compound & case & method & remark & conductivity effective mass m*$_a$ (300 K) [m₀] & conductivity effective mass along the c axis at room temperature [m₀] \\
\hline
α-rhombohedral B & holes & PBEsol on HSE06 bands & Along at least one direction, the mobility isn't converged; The power factor isn't converged with the carriers' mesh of wavevectors & 0.20 & 2.2 \\